Calculated properties

## TiH2 (P4_2/mnm)
WC results
remark: doubtful: it includes the strain energy of another functional's geometry
relative energy (fluorite-type polymorph taken as zero): 240.1 meV per atom